Simulation summary

orthorhombic C8H9ClO2 in Pnma by r2SCAN+rVV10 shifted to the HSE06 gap => onset of direct absorption at 1 per μm 4.85 eV, computed onset above band gap 0.23 eV, onset of direct absorption at 10 per μm 5.05 eV, direct absorption at 589 nm 0.00 per μm, efficiency of an ideal solar cell 0.5 μm thick by direct absorption 0.0 %
triclinic C9H5N3S in P-1 by r2SCAN+rVV10 => shear modulus 6.0 GPa, Young's modulus 15.7 GPa, Poisson ratio 0.30, density 1.61 g/cm³, hydrostatic bulk modulus 11.8 GPa, universal anisotropy index 6.8
CoCu2 in P-6m2 by HSEsol => magnetic moment 0.63 μB/atom
Au(001) on NaTaO3(120) (orthorhombic perovskite structure) by r2SCAN+rVV10 (remark: this method failed a lab check: a work of adhesion's change between two substrates) => work of separation 0.50 J/m², work of adhesion (at most twice the metal's surface energy) 0.50 J/m², contact angle 130 degrees
tetragonal Ag2MgS4Si in I-4, interstitial H atom (H_{i}), optimal growth conditions for forming the defect by r2SCAN with HSE06 band edges => formation energy with Fermi level at valence band top (charge +1) 0.22 eV, formation energy with Fermi level at valence band top (charge -1) 3.82 eV
monoclinic HfMg3N6Ti2 in C2/m, holes in the valence band by r2SCAN+SOC (remark: The undoped crystal's own electrons and holes change the coefficient by 10 μV/K or more up to 10¹⁹ per cm³ at 900 K, and the second set's often at heavier doping and lower temperature too. Those values hang on the gap, and on giving electrons and holes the same relaxation time. r2SCAN usually makes a gap too narrow. HSE06 gives these bands a gap of 1.49 eV) => Seebeck coefficient at 900 K (doping 1e+18 per cm³) 248 μV/K, Seebeck coefficient at 900 K (doping 1e+19 per cm³) 494 μV/K, Seebeck coefficient at 900 K (doping 1e+20 per cm³) 315 μV/K, Seebeck coefficient at 900 K (doping 1e+21 per cm³) 156 μV/K
monoclinic HfO2, F-on-O substitution next to a Sn-on-Hf substitution (F_{O}–Sn_{Hf}) by r²SCAN => transition level above valence band (+1/-1) 3.42 eV
GaN, Ga antisite on the N site (Ga_{N}), optimal growth conditions for forming the defect by r2SCAN with HSE06 band edges (remark: further charges may be stable) => formation energy with Fermi level in mid gap 5.75 eV